Calculated properties

| compound | symmetry | functional | result |
|---|---|---|---|
| ScHf2Ir2PtSnBiTe | Cm | r2SCAN | conventional cell volume 387.2 Å³; number of formula units Z 2; volume per atom 21.51 Å³ |
| SnVS2Se2 | P-3m1 | rVV10 | conventional cell volume 134.7 Å³; number of formula units Z 1; volume per atom 22.45 Å³ |
| RhNiCaSi2 | I-4m2 | r2SCAN | conventional cell volume 158.5 Å³; number of atoms in the cell 10; volume per atom 15.85 Å³ |
| In2CaSe4 | Cmcm | r²SCAN+rVV10 | conventional cell volume 689.9 Å³; number of atoms in the cell 28 |